Calculated properties

monoclinic HfO2 in P2_1/c, #14, defect pair of an yttrium dopant on a hafnium site and a fluorine dopant on an oxygen site (Y_{Hf}–F_{O}) | DFT-HSE06 | pairing energy (F_{O}[+1] + Y_{Hf}[0] ⇌ (F_{O}–Y_{Hf})[+1], isolated defects minus complex) 0.28 eV | pairing energy (F_{O}[+1] + Y_{Hf}[-1] ⇌ (F_{O}–Y_{Hf})[0], isolated defects minus complex) 0.52 eV | pairing energy (F_{O}[0] + Y_{Hf}[-1] ⇌ (F_{O}–Y_{Hf})[-1], isolated defects minus complex) 0.40 eV
HfZrO4 in Pc, Ga on Hf's site next to Y on Hf's site, an ordered alloy | PBE0 (remark: some electrons of Ga_Hf–Y_Hf(-4) may be the host's own; the host may rearrange around Ga_Hf–Y_Hf(-4); some electrons of Ga_Hf(-3) may be the host's own; the host may rearrange around Ga_Hf(-3)) | pairing energy (Ga_{Hf}[-3] + Y_{Hf}[-1] ⇌ (Ga_{Hf}–Y_{Hf})[-4], isolated defects minus complex) -0.40 eV
4H-SiC in P6_3mc, #186, defect pair of a vacancy on the carbon sublattice and a chlorine dopant on a carbon site (V_{C}–Cl_{C}) | DFT-HSE06 (remark: Cl_C–v_C(-1) has rearranged away from the named sites) | pairing energy (Fermi level at the conduction band minimum, isolated defects minus complex) 2.17 eV
monoclinic ZrO2, defect pair of a silicon dopant on a zirconium site and a hafnium dopant on a zirconium site (Si_{Zr}–Hf_{Zr}) | DFT-HSE06 (remark: some electrons of Hf_Zr–Si_Zr(-2) may be the host's own; some electrons of Si_Zr(-2) may be the host's own) | pairing energy (Fermi level at the conduction band minimum, isolated defects minus complex) 0.02 eV
β-Ga2O3 in C2/m, #12, defect pair of a tin dopant on a gallium site and a carbon dopant on an oxygen site (Sn_{Ga}–C_{O}) | DFT-HSE06 | pairing energy (C_{O}[0] + Sn_{Ga}[+1] ⇌ (C_{O}–Sn_{Ga})[+1], isolated defects minus complex) 0.25 eV | pairing energy (C_{O}[-2] + Sn_{Ga}[+1] ⇌ (C_{O}–Sn_{Ga})[-1], isolated defects minus complex) 1.56 eV
bixbyite In2O3 in Ia-3, interstitial F next to interstitial F | PBE0 (remark: F_i–F_i can rearrange into a lower defect; F_i can rearrange into a lower defect) | pairing energy (F_{i}[-1] + F_{i}[0] ⇌ (F_{i}–F_{i})[-1], isolated defects minus complex) 0.20 eV | pairing energy (F_{i}[-1] + F_{i}[-1] ⇌ (F_{i}–F_{i})[-2], isolated defects minus complex) -0.21 eV
rutile GeO2, defect pair of a vacancy on the germanium sublattice and a silicon dopant on a germanium site (V_{Ge}–Si_{Ge}) | DFT-HSE06 (remark: Si_Ge–v_Ge(+2) can rearrange into a lower defect; Si_Ge–v_Ge can rearrange into a lower defect; v_Ge(0) can rearrange into a lower defect; the host may rearrange around v_Ge(0); v_Ge can rearrange into a lower defect) | pairing energy (Si_{Ge}[0] + V_{Ge}[0] + 2 h⁺ ⇌ (Si_{Ge}–V_{Ge})[+2], isolated defects minus complex) 0.16 eV
α-quartz SiO2 in P3221, Hf on Si's site next to interstitial F | DFT-HSE06 (remark: Hf_Si–F_i can rearrange into a lower defect; F_i can rearrange into a lower defect) | pairing energy (Fermi level in the middle of the gap, isolated defects minus complex) 0.96 eV | pairing energy (Fermi level at the conduction band minimum, isolated defects minus complex) 0.96 eV